First-principles data

Mg3Pd3In in R-3m
functional: r²SCAN
magnitude of C_Q(Pd): 125 MHz
frequency of the uppermost Pd NQR line: 37.4 MHz
EFG tensor eigenvalue V_zz for In: 13.7 ×10²¹ V/m²
EFG asymmetry parameter η at the In site: 0.00
magnitude of C_Q(In): 255 MHz
frequency of the uppermost In NQR line: 42.5 MHz

CsScUS₅ in Cmcm
functional: r2SCAN+rVV10
magnitude of C_Q(Sc): 8.32 MHz
frequency of the uppermost Sc NQR line: 1.63 MHz

Sc₃Pt₂In₃ in P-62m
functional: r²SCAN
magnitude of C_Q(In): 180 MHz
frequency of the uppermost In NQR line: 29.1 MHz

Hg₂TaV₂S₆ in P-1
functional: r2SCAN+rVV10
magnitude of C_Q(V): 4.02 MHz
frequency of the uppermost V NQR line: 0.851 MHz

CeSc₃Ru₃ in R3m
functional: r²SCAN
magnitude of C_Q(Ru): 167 MHz
frequency of the uppermost Ru NQR line: 49.8 MHz

Mg₂Zr₂Ir₃ in R-3m
functional: r²SCAN
magnitude of C_Q(Zr): 37.7 MHz
frequency of the uppermost Zr NQR line: 11.3 MHz

CaMg₂MnH₈ in P-3m1
functional: r²SCAN
magnitude of C_Q(Mg): 3.28 MHz
frequency of the uppermost Mg NQR line: 0.983 MHz
EFG tensor eigenvalue V_zz for Mn: 9.75 ×10²¹ V/m²
EFG asymmetry parameter η at the Mn site: 0.00
magnitude of C_Q(Mn): 77.8 MHz
frequency of the uppermost Mn NQR line: 23.3 MHz

HfOS in P4/nmm
functional: r²SCAN
magnitude of C_Q(O): 1.31 MHz
frequency of the uppermost O NQR line: 0.392 MHz
EFG tensor eigenvalue V_zz for S: -0.89 ×10²¹ V/m²
EFG asymmetry parameter η at the S site: 0.00
magnitude of C_Q(S): 1.49 MHz
frequency of the uppermost S NQR line: 0.747 MHz

TiCuAl in Cmcm
functional: r²SCAN
magnitude of C_Q(Cu): 1.64 MHz
frequency of the uppermost Cu NQR line: 0.865 MHz
EFG tensor eigenvalue V_zz for Al: -1.89 ×10²¹ V/m²
EFG asymmetry parameter η at the Al site: 0.51
magnitude of C_Q(Al): 6.70 MHz
frequency of the uppermost Al NQR line: 1.92 MHz

MgGaSnS₄ in Imma
functional: r²SCAN
magnitude of C_Q(Ga): 13.1 MHz
frequency of the uppermost Ga NQR line: 7.08 MHz
EFG tensor eigenvalue V_zz for Sn: -1.75 ×10²¹ V/m²
EFG asymmetry parameter η at the Sn site: 0.36

Ca2MgPt4Zn3 in P-4m2
functional: r²SCAN
magnitude of C_Q(Mg): 1.28 MHz
frequency of the uppermost Mg NQR line: 0.384 MHz

CsLi2OsBr8 in P-1
functional: r2SCAN+rVV10
magnitude of C_Q(Li): 0.079 MHz
frequency of the uppermost Li NQR line: 0.043 MHz

C12H12ClNO3 in P-1
functional: r2SCAN+rVV10
magnitude of C_Q(Cl): 69.3 MHz
frequency of the uppermost Cl NQR line: 34.7 MHz

LaAu3Al4 in P4/mmm
functional: r²SCAN
magnitude of C_Q(Al): 2.68 MHz
frequency of the uppermost Al NQR line: 0.732 MHz

Mg₂Pd₂In in Fdd2
functional: r²SCAN
magnitude of C_Q(Pd): 154 MHz
frequency of the uppermost Pd NQR line: 45.7 MHz
EFG tensor eigenvalue V_zz for In: -9.51 ×10²¹ V/m²
EFG asymmetry parameter η at the In site: 0.84
magnitude of C_Q(In): 178 MHz
frequency of the uppermost In NQR line: 27.8 MHz

double perovskite LiLa₂RuO₆
functional: r²SCAN
magnitude of C_Q(La): 50.8 MHz
frequency of the uppermost La NQR line: 10.5 MHz
EFG tensor eigenvalue V_zz for Ru: -0.79 ×10²¹ V/m²
EFG asymmetry parameter η at the Ru site: 0.48
magnitude of C_Q(Ru): 8.79 MHz
frequency of the uppermost Ru NQR line: 2.53 MHz

Ba₂Sr₃Si₇ in P-62m
functional: r²SCAN
magnitude of C_Q(Sr): 7.70 MHz
frequency of the uppermost Sr NQR line: 1.21 MHz

CuZnAuF₆ in C2/c
functional: r²SCAN
magnitude of C_Q(Zn): 15.3 MHz
frequency of the uppermost Zn NQR line: 4.48 MHz

TiNbO₄ in P2₁/c
functional: r2SCAN+U
magnitude of C_Q(Nb): 45.7 MHz
frequency of the uppermost Nb NQR line: 7.45 MHz

LiCuF₅ in C2/c
functional: r²SCAN
magnitude of C_Q(Cu): 42.3 MHz
frequency of the uppermost Cu NQR line: 21.2 MHz

CaLaH₅ in I4₁md
functional: r²SCAN
magnitude of C_Q(La): 26.2 MHz
frequency of the uppermost La NQR line: 5.50 MHz

ScGa in Cmcm
functional: r²SCAN
magnitude of C_Q(Ga): 10.8 MHz
frequency of the uppermost Ga NQR line: 6.00 MHz

Sr2Mg4AlSn3 in P-4m2
functional: r²SCAN
magnitude of C_Q(Al): 12.6 MHz
frequency of the uppermost Al NQR line: 3.77 MHz

C14H12N2NiO2 in P21/c
functional: r2SCAN+rVV10
magnitude of C_Q(Ni): 58.8 MHz
frequency of the uppermost Ni NQR line: 31.7 MHz
EFG tensor eigenvalue V_zz for O: 12.0 ×10²¹ V/m²
EFG asymmetry parameter η at the O site: 0.33
magnitude of C_Q(O): 7.44 MHz
frequency of the uppermost O NQR line: 2.19 MHz